Simulation summary

BiInLaSn (space group Pmmm, orthorhombic)
functional: r2SCAN+rVV10
absorption of a small sphere in water (400 to 700 nm): 16 μm²/μm³
absorption of a small sphere in water (700 to 1350 nm): 2.8 μm²/μm³

antiperovskite InMn3N
functional: r2SCAN meta-GGA
absorption of a small sphere in water (400 to 700 nm): 17 μm²/μm³
absorption of a small sphere in water (700 to 1350 nm): 8.0 μm²/μm³

Al5GaY6 (space group Cmmm, orthorhombic)
functional: r2SCAN meta-GGA
absorption of a small sphere in water (400 to 700 nm): 12 μm²/μm³
absorption of a small sphere in water (700 to 1350 nm): 2.7 μm²/μm³

La2PdP2 (space group P63/mmc)
functional: r2SCAN meta-GGA
absorption of a small sphere in water (400 to 700 nm): 12 μm²/μm³
absorption of a small sphere in water (700 to 1350 nm): 3.6 μm²/μm³